We ran r²SCAN on Pd4Au3 (Immm) and found that its shear modulus is 35.4 GPa, its Young's modulus is 99.4 GPa, its Poisson ratio is 0.40, its density is 15.1 g/cm³, its hydrostatic bulk modulus is 171 GPa and its universal anisotropy index is 3.7. We ran r²SCAN on InGaO3 (R-3) and found that its shear modulus is 80.7 GPa, its Young's modulus is 214 GPa, its Poisson ratio is 0.32, its density is 6.94 g/cm³, its hydrostatic bulk modulus is 200 GPa and its universal anisotropy index is 0.53. When Ba2Ca3InAl5 (P-6m2, No. 187) is calculated with r²SCAN, the shear modulus is 23.1 GPa, the Young's modulus is 57.3 GPa, the Poisson ratio is 0.24, the density is 3.44 g/cm³, the hydrostatic bulk modulus is 36.5 GPa and the universal anisotropy index is 0.07. When Sr7CaPd2O12 (R32, No. 155) is calculated with r²SCAN, the shear modulus is 60.2 GPa, the Young's modulus is 152 GPa, the Poisson ratio is 0.26, the density is 5.51 g/cm³, the hydrostatic bulk modulus is 107 GPa and the universal anisotropy index is 0.16. When Gd2Ge2O7 (P1, No. 1) is calculated with r²SCAN, the shear modulus is 48 GPa and the Young's modulus is 126 GPa. We ran r²SCAN on TaPd6Pt (I4/mmm) and found that its shear modulus is 82.2 GPa, its Young's modulus is 218 GPa, its Poisson ratio is 0.32, its density is 13.9 g/cm³, its hydrostatic bulk modulus is 206 GPa and its universal anisotropy index is 0.44. We ran r²SCAN on Zr3Ni20B6 (Fm-3m, No. 225) and found that its shear modulus is 90.7 GPa, its Young's modulus is 241 GPa, its Poisson ratio is 0.33, its density is 8.44 g/cm³, its hydrostatic bulk modulus is 237 GPa and its universal anisotropy index is 0.01. When Hf2CoCuGe2 (P3m1, No. 156) is calculated with r²SCAN, the shear modulus is 90.6 GPa, the Young's modulus is 227 GPa, the Poisson ratio is 0.26, the density is 11 g/cm³, the hydrostatic bulk modulus is 154 GPa and the universal anisotropy index is 0.11. When Sc3Ir4Si4 (Immm, No. 71) is calculated with r²SCAN, the shear modulus is 94.4 GPa, the Young's modulus is 244 GPa, the Poisson ratio is 0.29, the density is 9.80 g/cm³, the hydrostatic bulk modulus is 194 GPa and the universal anisotropy index is 0.21. We ran r²SCAN on YRhSi3 (I4mm, No. 107) and found that its shear modulus is 60.1 GPa, its Young's modulus is 156 GPa, its Poisson ratio is 0.30, its density is 5.44 g/cm³, its hydrostatic bulk modulus is 130 GPa and its universal anisotropy index is 0.06. When C14H18BrClN2 (P-1, No. 2) is calculated with r2SCAN+rVV10, the shear modulus is 4.8 GPa, the Young's modulus is 12.6 GPa, the Poisson ratio is 0.32, the density is 1.59 g/cm³, the hydrostatic bulk modulus is 11.1 GPa and the universal anisotropy index is 1.9. We ran LDA on BaPt3Ga2 (P6/mmm, No. 191) and found that its shear modulus is 63 GPa and its Young's modulus is 166 GPa.